Calculated properties

- BeCdSn2As4 [I-4], C(As) defect: r²SCAN+rVV10 with HSE06 band edges acceptor ionization energy (0/1−) 0.02 eV, (0/1−) thermodynamic transition level below the conduction band edge 0.81 eV
- Ga2VCl8 [C2/c]: r²SCAN+U+rVV10 main component Vzz of the EFG tensor at Ga -5.00 ×10²¹ V/m², electric field gradient asymmetry η at the gallium nucleus 0.58, Ga NQCC (absolute value) 20.7 MHz, highest Ga NQR frequency 10.9 MHz, main component Vzz of the EFG tensor at V -0.35 ×10²¹ V/m², electric field gradient asymmetry η at the vanadium nucleus 0.06
- Hg3ZrSe2Cl6 [P21/c]: r²SCAN+rVV10 shifted to the HSE06 gap direct absorption onset at α = 1 μm⁻¹ 4.06 eV, theoretical blueshift of the absorption onset from the bandgap 0.24 eV, direct absorption onset at α = 10 μm⁻¹ 4.23 eV, direct contribution to the absorption coefficient at 589 nm 0.00 per μm, η_max of an ideal 0.5 μm thick solar cell (direct transitions only) 0.0 %
- Zn3Al3Si2TaO14 [P321]: AK13 electron effective mass 1.13 mₑ
- Ir3InAl2 [P4/mmm], neutral N interstitial, 24-atom cell: r²SCAN+SOC DOS near EF (about ±0.4 eV) 0.259 states/eV per atom
- LaYIr2B2N2 [P4mm]: DFT (r2SCAN) main component Vzz of the EFG tensor at La -13.8 ×10²¹ V/m², electric field gradient asymmetry η at the lanthanum nucleus 0.00, La NQCC (absolute value) 68.8 MHz, highest La NQR frequency 14.7 MHz, main component Vzz of the EFG tensor at Y -10.8 ×10²¹ V/m², electric field gradient asymmetry η at the yttrium nucleus 0.00
- HgNi [Pm-3m], -2.25% biaxial strain in the (001) plane: DFT-PBEsol (remark: without LO-TO splitting) highest Γ-point phonon frequency 195 cm^-1
- La5AsSe4 [I4/mmm]: r²SCAN+rVV10 volume per atom 28.4 A^3/atom
- Sc4MgP4S [I4/mmm]: DFT (r2SCAN) magnetic moment 0.00 Bohr magnetons per atom
- NbSi5Mo2Ru4 [I4/mmm]: DFT-PBEsol lowest zone-center optical phonon frequency (negative if imaginary) 91.95 cm^-1
- ScGaAl2O6 [C2/c], at 300 K: DFT (r2SCAN) median phonon MFP for thermal transport 67 nm, v_median of heat-carrying phonons 4.4 km s⁻¹, median lifetime of the phonons responsible for heat conduction 13 ps
- BaCaBeSb2 [Cmc21]: hybrid DFT (HSE06) theoretical bandgap 0.66 eV
- LaMn3Sc4O12 [Im-3]: r²SCAN+U electron effective mass 3.90 mₑ
- AcNiRhO6 [P312]: r²SCAN+U electron effective mass for density of states calculations 11 mₑ, effective conduction band density of states (300 K) 9.1e+20 per cm³, ΔE to next CB (same spin) 0.00 eV, hole mass 8.1 mₑ, m*_DOS,h 9.8 mₑ, 300 K effective density of valence-band states NV 7.7e+20 per cm³
- YCuSnSe3 [Cmcm]: DFT (r2SCAN) volume per atom 23.8 A^3/atom
- Aurivillius-phase Bi2W2O9 [Pbcn]: DFT (r2SCAN) root-mean-square displacement of Bi along one axis at 0 K 0.032 Å, root-mean-square displacement of W along one axis at 0 K 0.027 Å, root-mean-square displacement of O along one axis at 0 K 0.058 Å